DFT results

| crystal | space group | case | theory | remark | result |
|---|---|---|---|---|---|
| Ag3SeO3F3 | R3 | holes | r2SCAN+SOC | The undoped crystal's own electrons and holes change the coefficient by 10 μV/K or more up to 10²¹ per cm³ at 300 K, up to 10²¹ at 600 K and up to 10²¹ at 900 K, and the second set's often at heavier doping and lower temperature too. Those values, of which some even have their sign reversed, hang on the overlap, and on giving electrons and holes the same relaxation time. r2SCAN can close a real gap. HSE06 gives these bands a gap of 0.95 eV; The holes are so heavy that they may hop rather than move in bands, which the calculation assumes | Seebeck coefficient α for a doping density of 1e+18/cm³ at 600 K -57 uV/K; Seebeck coefficient α for a doping density of 1e+19/cm³ at 600 K -57 uV/K; Seebeck coefficient α for a doping density of 1e+20/cm³ at 600 K -50 uV/K; Seebeck coefficient α for a doping density of 1e+21/cm³ at 600 K 24 uV/K |
| ErNaSi2O6 | C2/c | - | r²SCAN | 4f levels left out | convex hull distance ΔE_hull 0.0 meV atom⁻¹; mass density 4.60 g/cm³ |
| SnMg3Te4 | P4/mmm | - | HSE12s | - | volume 27.7 A^3/atom |
| Al2VO4(OH)3 | C2/m | - | r²SCAN | - | CBM effective mass 13.00 m_e |
| YRbGeS3 | P21/m | - | r2SCAN+rVV10 shifted to the HSE06 gap | - | long-wavelength limit of the optical refractive index n_∞ 2.43; clamped-ion dielectric permittivity ε(∞) 5.93; refractive index at 589 nm 2.71; double refraction at long wavelengths 0.432; birefringence at 589 nm 0.847; photon energy hν at the 1 per micron onset of direct absorption 1.88 eV |
| CdBiS2Cl | Pnma | - | r²SCAN | - | bulk modulus K 42 GPa |
| InZr6Sb2 | P-62m | - | r²SCAN | - | calculated band-gap energy 0.00 eV |
| YbVAs2O8 | C2/m | - | HSE06 | - | calculated band-gap energy 1.98 eV |
| Pd9MnTa2 | P4/mmm | - | r²SCAN | - | maximum spin moment within an atomic sphere 4.33 Bohr magnetons |
| NaEuGeO4 | Pnma | - | r²SCAN | - | elastic constant C44 39.6 GPa; elastic constant C55 45.7 GPa; elastic constant C66 41.6 GPa |
| Al5NiZr2 | Pbam | - | r²SCAN | - | average interband contribution to Im(ε) in the 800–2500 nm range 30 |
| Tl2NpCl6 | P21/c | - | r2SCAN+rVV10 shifted to the HSE06 gap | - | long-wavelength limit of the optical refractive index n_∞ 1.90; clamped-ion dielectric permittivity ε(∞) 3.61; refractive index at 589 nm 1.94; double refraction at long wavelengths 0.008; birefringence at 589 nm 0.008; ν_d 30 |
| monoclinic ZrO2 | - | strontium–aluminum defect pair (Sr_Zr–Al_Zr) | HSE06 | the host may rearrange around Al_Zr–Sr_Zr(-1) | (1-/3-) CTL above the VBM 1.99 eV; (1-/3-) CTL below the CBM 3.22 eV |
| Li5Cr3P4O16 | P1 | - | r2SCAN+U | - | closest P–O contact distance 1.51 Å; closest Li–O contact distance 1.89 Å; closest Cr–O contact distance 1.93 Å |
| 71HfO2–29Sc2O3 glass (mol%) | - | - | r2SCAN+rVV10 | a learned potential made the glass | ρ 7.29 g/cm³ |
| Cs2BaUSe4 | P2/m | - | r2SCAN+rVV10 | - | convex hull distance ΔE_hull 0.0 meV atom⁻¹; cohesive energy (E_coh) 4.35 eV per atom; mass density 5.44 g/cm³; heat of formation with spin-orbit effects included -1.778 eV per atom |